Computed values

formula	space group	theory	result
NbVSn	No. 107	r²SCAN	DOS at E_F with SOC 0.43 per eV per atom
Cr2Ni6Pt	No. 12	r²SCAN	DOS at E_F with SOC 1.13 per eV per atom; atomization energy per atom with SOC 4.42 eV atom⁻¹
Mg4Pd5Sb4	No. 160	r²SCAN	DOS at E_F with SOC 0.37 per eV per atom
Y4PtAu3	No. 25	r²SCAN	DOS at E_F with SOC 0.61 per eV per atom